Cl6 Cs2 W1 Zr1 (P-3m1, No. 164) / MACE-MPA-0 (machine-learned potential) (remark: doubtful: it relaxed to a cell whose proportions differ from the given one's by over 8%) / unit cell volume 288.4 Å³ / number of atoms in the cell 10